| Formula | Symmetry | Functional | Result |
|---|---|---|---|
| BaSrAl4O8 | Imm2 | DFT (r2SCAN) | square root of the per-axis mean-square displacement (MSD) of Ba at 0 K 0.040 angstrom; square root of the per-axis mean-square displacement (MSD) of Sr at 0 K 0.040 angstrom; square root of the per-axis mean-square displacement (MSD) of Al at 0 K 0.043 angstrom; square root of the per-axis mean-square displacement (MSD) of O at 0 K 0.059 angstrom |
| orthorhombic SrSnO3 | Pnma | DFT (r2SCAN) | square root of the per-axis mean-square displacement (MSD) of Sr at 0 K 0.040 angstrom; square root of the per-axis mean-square displacement (MSD) of Sn at 0 K 0.028 angstrom; square root of the per-axis mean-square displacement (MSD) of O at 0 K 0.059 angstrom |
| Ba2WS5 | I4mm | r2SCAN+rVV10 | square root of the per-axis mean-square displacement (MSD) of Ba at 0 K 0.043 angstrom; square root of the per-axis mean-square displacement (MSD) of W at 0 K 0.035 angstrom; square root of the per-axis mean-square displacement (MSD) of S at 0 K 0.057 angstrom |
| Sr2Zn2As3 | C2/m | DFT (r2SCAN) | square root of the per-axis mean-square displacement (MSD) of Sr at 0 K 0.043 angstrom; square root of the per-axis mean-square displacement (MSD) of Zn at 0 K 0.049 angstrom; square root of the per-axis mean-square displacement (MSD) of As at 0 K 0.042 angstrom |
| CoSnF6 | R-3 | r2SCAN+U | square root of the per-axis mean-square displacement (MSD) of Co at 0 K 0.042 angstrom; square root of the per-axis mean-square displacement (MSD) of Sn at 0 K 0.034 angstrom; square root of the per-axis mean-square displacement (MSD) of F at 0 K 0.065 angstrom |
| ScNb3(PO4)6 | R3 | DFT (r2SCAN) | square root of the per-axis mean-square displacement (MSD) of Sc at 0 K 0.041 angstrom; square root of the per-axis mean-square displacement (MSD) of Nb at 0 K 0.032 angstrom; square root of the per-axis mean-square displacement (MSD) of P at 0 K 0.040 angstrom; square root of the per-axis mean-square displacement (MSD) of O at 0 K 0.062 angstrom |
| BaCO3 | R3m | DFT (r2SCAN) | square root of the per-axis mean-square displacement (MSD) of Ba at 0 K 0.038 angstrom; square root of the per-axis mean-square displacement (MSD) of C at 0 K 0.055 angstrom; square root of the per-axis mean-square displacement (MSD) of O at 0 K 0.067 angstrom |
| La2ReO5 | I4/m | DFT (r2SCAN) | square root of the per-axis mean-square displacement (MSD) of La at 0 K 0.033 angstrom; square root of the per-axis mean-square displacement (MSD) of Re at 0 K 0.026 angstrom; square root of the per-axis mean-square displacement (MSD) of O at 0 K 0.057 angstrom |
| LaTa3O9 | Pnma | DFT (r2SCAN) | square root of the per-axis mean-square displacement (MSD) of La at 0 K 0.035 angstrom; square root of the per-axis mean-square displacement (MSD) of Ta at 0 K 0.027 angstrom; square root of the per-axis mean-square displacement (MSD) of O at 0 K 0.055 angstrom |
| SrNb2O4 | Pbcm | DFT (r2SCAN) | square root of the per-axis mean-square displacement (MSD) of Sr at 0 K 0.038 angstrom; square root of the per-axis mean-square displacement (MSD) of Nb at 0 K 0.028 angstrom; square root of the per-axis mean-square displacement (MSD) of O at 0 K 0.051 angstrom |
| ScSe2 | C2/m | DFT (r2SCAN) | square root of the per-axis mean-square displacement (MSD) of Sc at 0 K 0.049 angstrom; square root of the per-axis mean-square displacement (MSD) of Se at 0 K 0.044 angstrom |
| Ca2TeF2 | I4/mmm | DFT (r2SCAN) | square root of the per-axis mean-square displacement (MSD) of Ca at 0 K 0.051 angstrom; square root of the per-axis mean-square displacement (MSD) of Te at 0 K 0.041 angstrom; square root of the per-axis mean-square displacement (MSD) of F at 0 K 0.062 angstrom |
| Ga4SnS7 | Pc | DFT (r2SCAN) | square root of the per-axis mean-square displacement (MSD) of Ga at 0 K 0.045 angstrom; square root of the per-axis mean-square displacement (MSD) of Sn at 0 K 0.048 angstrom; square root of the per-axis mean-square displacement (MSD) of S at 0 K 0.055 angstrom |
| Gd6OsO12 | R-3 | DFT (r2SCAN) | square root of the per-axis mean-square displacement (MSD) of Gd at 0 K 0.031 angstrom; square root of the per-axis mean-square displacement (MSD) of Os at 0 K 0.026 angstrom; square root of the per-axis mean-square displacement (MSD) of O at 0 K 0.056 angstrom |
| ZnBeS2 | Pna21 | DFT (r2SCAN) | square root of the per-axis mean-square displacement (MSD) of Zn at 0 K 0.045 angstrom; square root of the per-axis mean-square displacement (MSD) of Be at 0 K 0.067 angstrom; square root of the per-axis mean-square displacement (MSD) of S at 0 K 0.047 angstrom |
| hexagonal ditantalum nitride | P-31m | DFT (r2SCAN) | square root of the per-axis mean-square displacement (MSD) of Ta at 0 K 0.026 angstrom; square root of the per-axis mean-square displacement (MSD) of N at 0 K 0.047 angstrom |